{"compound": "BiPS₄", "space_group": "Ibca", "system": "(011)-oriented surface, terminated by 2 S, with BiS₃ beneath, from the bulk band edges", "method": "r²SCAN+rVV10", "surface ionization energy [eV]": 6.2}
{"compound": "C₁₀H₈Cl₂O₃", "space_group": "Cc", "method": "r²SCAN+rVV10", "n(C 2p) per atom summed over filled states": 2.6, "C 2p-band center vs. VBM (occupied states) [eV]": -5.17, "n(H 1s) per atom summed over filled states": 0.6, "H 1s-band center vs. VBM (occupied states) [eV]": -5.88, "n(O 2p) per atom summed over filled states": 4.5, "O 2p-band center vs. VBM (occupied states) [eV]": -4.41}
{"compound": "Al₇P₃As₃Sb", "space_group": "R3m", "method": "GW (G0W0@r²SCAN)", "computed lowest direct band-gap energy E_dir [eV]": 1.815}
{"compound": "Al₁₆Ir₇Ti₆", "space_group": "Fm3̄m", "system": "(110)-oriented surface, terminated by Ti (out of Ti₂Al₂), with Ti₂Ir₃Al₈, Ti₂Al₂ and 2 Al beneath", "method": "r2SCAN meta-GGA", "work function Φ [eV]": 4.5}
{"compound": "B2 LaAs", "method": "RPA@r²SCAN", "enthalpy of formation [eV per atom]": -1.2, "observed": "LaAs (NaCl structure, Fm-3m): formation enthalpy -73 kcal/mol"}
{"compound": "GaN channel with an a-Ti₀.₆Be₀.₄O₁.₆ dielectric", "method": "r2SCAN meta-GGA", "remark": "a learned potential made the glass", "density of the insulating layer [g/cm³]": 3.174, "optical dielectric constant of the insulator": 4.152}
{"compound": "diamond (C)", "system": "Br_{C} defect", "method": "HSE06 hybrid DFT", "acceptor ionization energy (0/−) [eV]": 4.23, "(0/−) level's depth below the conduction band minimum [eV]": 1.07}
{"compound": "ZrYBa₂O₆", "space_group": "C2/m", "system": "(010) biaxial strain, ε_∥ = +2.25%, ε_⊥ = 0", "method": "SCAN", "density of states within about 0.2 eV of the Fermi energy [states/eV per atom]": 0.960}
{"compound": "SiO2", "space_group": "Cmcm", "method": "r²SCAN + SOC", "hole-band spin splitting [meV]": 0.00, "α (VB spin splitting) [eV Å]": 0.00, "CB spin splitting [meV]": 0.00, "SOC-induced spin-splitting parameter α (conduction band) [eV Å]": 0.00}
{"compound": "ordered Hf₀.₅Ti₂.₅GaO", "space_group": "Amm2", "method": "SCAN+rVV10", "remark": "doubtful: it includes the strain energy of another functional's geometry", "enthalpy of formation [eV per atom]": -1.5}
{"compound": "RhIr5B4", "space_group": "C2/m", "method": "r2SCAN meta-GGA", "computed E_g (with SOC) [eV]": 0.00}
{"compound": "RhSrRa₂O₆", "space_group": "Fm3̄m", "method": "r2SCAN meta-GGA", "average volume per atom [Å³/atom]": 16}